First-principles data

compound & space group & case & method & remark & ΔE$_f$ [eV/atom] \\
\hline
W$_{0.267}$Ta$_{0.733}$B & Cmcm & random alloy & r2SCAN & - & -0.8 \\
trigonal NiAuSb$_2$ & P$\bar{3}$m1 & - & r2SCAN & - & -0.1 \\
rhombohedral BaCaBiTaO$_6$ & R3 & - & PBEsol & - & -2.6 \\
tetragonal PaZr & P4/mmm & - & r2SCAN & - & 0.1 \\
triclinic Mn$_{22}$GaC$_6$ & P$\bar{1}$ & - & r2SCAN & - & 0.0 \\
orthorhombic MnAg$_2$Zn$_4$ & Cmmm & - & r2SCAN & - & 0.0 \\
trigonal CsGeSbBr$_6$ & P312 & - & MS2 & doubtful: it includes the strain energy of another functional's geometry & -1.0 \\
monoclinic C$_{17}$H$_{16}$O$_3$ & Pc & - & r2SCAN+rVV10 & - & -0.2 \\
orthorhombic Hf$_2$TiO$_3$N$_2$ & Cmc2$_1$ & - & r2SCAN & - & -2.8 \\
tetragonal Hf$_2$FeCoIr$_2$In$_2$ & P$\bar{4}$m2 & - & r2SCAN & - & -0.5 \\
hexagonal Cs$_5$AuP$_2$ & P6$_3$/mmc & - & r2SCAN+rVV10 & - & -0.5 \\
monoclinic GeSeTe & C2/m & sheet, 1L & rVV10 & - & 0.0 \\
cubic Sr$_2$Ir & Fm$\bar{3}$m & - & HSE06 & doubtful: it includes the strain energy of another functional's geometry & 0.0 \\
monoclinic Cd$_2$La$_2$CuAgP$_4$ & Cm & - & SCAN+rVV10 & doubtful: it includes the strain energy of another functional's geometry & -0.8 \\
tetragonal Ba$_2$Ca$_2$Cu$_3$HgO$_8$ (Hg1223) & P4/mmm & - & r2SCAN+U & - & -2.0 \\
Sr2Pd3O5 & Cmmm & - & HSE06 & - & -1.4 \\
monoclinic MnSb$_4$S$_7$ & C2/m & - & r2SCAN+rVV10 & - & -0.4 \\
SrMgTe2 & R-3m & - & LDA & - & -1.3 \\
tetragonal CuAlSe$_2$ (copper aluminum selenide) & P4$_2$/m & - & vdW-DF2 & - & -0.7 \\
HfNb5S8 & Pm & - & r2SCAN & - & -1.4 \\
orthorhombic Ti$_3$MoAl & Cmcm & - & r2SCAN & - & -0.3 \\
tetragonal Ba$_2$AgPO$_6$ & I4/m & - & SevenNet-l3i5 (machine-learned potential) & doubtful: it relaxed to a cell whose proportions differ from the given one's by over 8% & -1.8 \\
orthorhombic RhAu$_5$Zn$_6$ & Immm & - & r2SCAN & - & -0.3 \\
Sr2CoCuSn4 & Amm2 & - & r2SCAN & - & -0.4 \\